First-principles data

- akimotoite (MgSiO3) [R-3]: MACE-MPA-0 (machine-learned potential) unit-cell volume (hexagonal axes, Z = 6) 271.3 Å³, volume per atom 9.045 Å³
- NaCoSi2O6 [C2/c]: r2SCAN meta-GGA conventional cell volume 398.0 Å³, number of atoms in the cell 40
- Sr5Nb2O10 [C2221]: r2SCAN meta-GGA unit-cell volume (68 atoms) 1051 Å³
- LiYTe2 [P4/mmm]: r2SCAN meta-GGA unit cell volume 115.0 Å³, number of formula units Z 1
- Zn4Mg2Lu [I4/mmm, No. 139]: r2SCAN meta-GGA cell volume 248.5 Å³, number of atoms in the cell 14
- ZrNiGa [P-62m]: DFT (PBEsol) unit-cell volume (9 atoms) 137.3 Å³, volume per atom 15.25 Å³
- Ba2PbSnO6 [Fm-3m]: r2SCAN meta-GGA conventional cell volume (40 atoms) 604.3 Å³, volume per atom 15.11 Å³
- NiSrSi [Pnma, No. 62]: r2SCAN meta-GGA cell volume V 263.8 Å³, number of formula units Z 4